Computed values

Mn₂NbTi₃ [#123]
functional: r2SCAN
permittivity at 633 nm (ε1): 2.8
permittivity at 633 nm (ε2): 22

CoGeMnRh [#216]
functional: PBEsol
formation energy: -0.31 eV/atom

SbAtBr2 [C2/m]
functional: r2SCAN shifted to the HSE06 gap + spin-orbit coupling
calculated onset above band gap: 0.07 eV
onset of direct absorption at 10 per μm: 2.22 eV
direct absorption at 589 nm: 4.7 per μm
efficiency of an ideal solar cell 0.5 μm thick by direct absorption: 24.2 %

CoGaSn [#216]
functional: rev-vdW-DF2
calculated band gap: 0.00 eV

BaNp2F11 [Ima2]
functional: r2SCAN+U
nearest neighbours (Np–F): 2.07 Å
nearest neighbours (Ba–F): 2.59 Å

stannous oxide [#31]
functional: r2SCAN+rVV10
mean electron effective mass: 0.34 m_e

Nb₂GaC(0001) (P6₃/mmc) on a CdS(0001)A (P6₃mc) substrate
functional: r2SCAN+rVV10
remark: this method failed a lab check: work of separation
work of separation: 3.10 J/m²

BaIr₂Zn [#160]
functional: r2SCAN
formation energy: -0.33 eV/atom

C6H3O2NCl2 [P-1]
functional: r2SCAN+rVV10
electrons per atom (filled shells, N 2p): 1.8
band centre from the valence band top (filled shells, N 2p): -7.83 eV
electrons per atom (filled shells, Cl 3p): 5.0
band centre from the valence band top (filled shells, Cl 3p): -2.88 eV

Ga₅P₃STe₂ [#25], at 300 K
functional: r2SCAN
lattice thermal conductivity (a): 18 W/(m K)
lattice thermal conductivity (b): 11 W/(m K)
lattice thermal conductivity (c): 9.1 W/(m K)

Ti2PdAg [Fm-3m]
functional: r2SCAN+rVV10
net magnetic moment: 0.62 μB/atom

tetradymite-type Sb₂SeTe₂ [#166], fluorine substituting for tellurium (F_Te), in the growth that favours it most
functional: r2SCAN+rVV10 with HSE06 band edges
remark: further charges may be stable
formation energy with Fermi level in mid gap: 1.06 eV

melt-quenched amorphous Si₀.₅₇B₀.₃₃Al₀.₁O₁.₃₈₈N₀.₂₆₄
functional: r2SCAN+rVV10
remark: a learned potential made the glass; the cells have voids
longitudinal speed of sound: 6.05 km/s
transverse speed of sound: 3.41 km/s

LaSSbZn [#166]
functional: HSE06
calculated least direct gap: 0.35 eV
calculated band gap with spin-orbit coupling: 0.12 eV
calculated least direct gap with spin-orbit coupling: 0.12 eV

AsGaInP [#160]
functional: r2SCAN
volume: 24.2 Å³/atom

IrPd₅Se₁₂ [#12]
functional: r2SCAN+rVV10
resistivity times mean free path along worst axis: 81.8 ×10⁻¹⁶ Ω m²